{"compound": "beta-carborundum", "system": "at a pressure of 6 GPa", "method": "DFT (PBEsol)", "electron effective mass m* [m_0]": 0.29, "experiment": "SiC (zincblende, F-43m) at ambient pressure: electron mass = 0.31 m_e"}